With r²SCAN, we obtain for C15 NdIr2 a permittivity at 633 nm (ε1) of -13 and a permittivity at 633 nm (ε2) of 36.